DFT results

r2SCAN+rVV10 gives the (10-17) surface of In1 Sb1 Sn3 (space group No. 160) a specific surface energy of 0.73 J/m².
r2SCAN predicts that the (0001) surface of CoMnV5N7 (space group P3m1) has a specific surface energy of 2.18 J/m².
r2SCAN predicts that the (311) surface of Ca3Ga2Ge4O14 (space group C2) has a specific surface energy of 1.08 J/m².
r2SCAN predicts that the (110) surface of F6 Sn1 Sr1 (space group No. 225) (outermost layer 2 F, subsurface SrSnF₂) has a specific surface energy of 0.56 J/m².
r2SCAN predicts that the (10-10) surface of D019 WCo₃ has a specific surface energy of 2.71 J/m².
r2SCAN+rVV10 gives the (010) surface of Cs7 I3 O2 (space group No. 65) a specific surface energy of 0.10 J/m².
r2SCAN predicts that the (110) surface of ZnZr8N4 (space group I4/m) has a specific surface energy of 1.85 J/m².
r2SCAN predicts that the (110) surface of Al4 Mg8 Sr1 (space group No. 139) has a specific surface energy of 0.87 J/m².
r2SCAN gives the (101) surface of Ti3P (space group I-4) a specific surface energy of 2.16 J/m².
r2SCAN predicts that the (201) surface of MgNi4As2 (space group P42/mnm) (no spin) has a specific surface energy of 1.29 J/m².
HSE06 predicts that the (010) surface of dimanganese boride (space group No. 70) (t_film = 7.1 Å) (remark: doubtful: it includes the strain energy of another functional's geometry) has a specific surface energy of 3.71 J/m².
WC gives the (010) surface of Co1 Fe3 Ni6 (space group No. 11) (t_film = 6.0 Å) (remark: doubtful: it includes the strain energy of another functional's geometry) a specific surface energy of 2.71 J/m².
PBEsol gives the (10-10) surface of NaIrS2 (space group P-3m1) (12.6 Å film) a specific surface energy of 0.92 J/m².
HISS predicts that the (100) surface of Cd2SSe (space group Pmmn) (9.7 Å film) (remark: doubtful: it includes the strain energy of another functional's geometry) has a specific surface energy of 0.69 J/m².
r2SCAN gives the (110) surface of Cu1 In1 Pt2 (space group No. 123) a specific surface energy of 1.60 J/m².
r2SCAN+rVV10 gives the (213) surface of Ag1 Cu1 I2 (space group No. 122) a specific surface energy of 0.25 J/m².
r2SCAN predicts that the (131) surface of Mg2 N3 Ta1 (space group No. 12) has a specific surface energy of 1.27 J/m².
r2SCAN gives the (110) surface of Sc4GeTe3 (space group Cmmm) (ending in half a plane of Te over 2 Sc) a specific surface energy of 0.87 J/m².
r2SCAN+rVV10 predicts that the (01-11) surface of C1 Hf2 N4 (space group No. 164) has a specific surface energy of 1.22 J/m².
r2SCAN gives the (100) surface of Nb3 Ru4 Ta1 (space group No. 123) (outermost layer half a plane of Ru, subsurface TaNb₃) a specific surface energy of 2.52 J/m².
r2SCAN gives the (221) surface of C4 Sc3 Ta1 (space group No. 221) a specific surface energy of 1.47 J/m².
PET-MAD-S 1.6 (machine-learned potential) gives the (11-20) surface of C1 N3 Ta4 (space group No. 187) (t_film = 7.4 Å) a specific surface energy of 3.42 J/m².
r2SCAN gives the (010) surface of lanthanum pentaphosphide (space group No. 11) (outermost layer P, subsurface half a plane of P, half a plane of P, P and La₂P₂) a specific surface energy of 0.75 J/m².
r2SCAN gives the (01-12) surface of Al15 Ba2 Ca2 (space group No. 166) a specific surface energy of 0.55 J/m².